Computed values

Formula; Space group; Theory; Result
In2GaAl2Sb5; R3m; DFT-PBEsol; "lowest ω_opt(Γ) (< 0 if imaginary) 27.04 cm^-1; orientation-averaged phonon thermal conductivity at 300 K 10.75 W/(m·K); lattice thermal conductivity κ_⊥ (normal to c) at 300 K 12.29 W/(m·K); Tr(κ_L)/3 at 300 K with zero isotopic mass variance 10.85 W/(m·K)"
CHf4O; #10; DFT-r2SCAN; lowest ω_opt(Γ) (< 0 if imaginary) 85.46 cm^-1
BaSi2; P4332; DFT (LDA); lowest ω_opt(Γ) (< 0 if imaginary) 56.34 cm^-1
Bi4Br3ClSe4; #8; rVV10; lowest ω_opt(Γ) (< 0 if imaginary) 20.89 cm^-1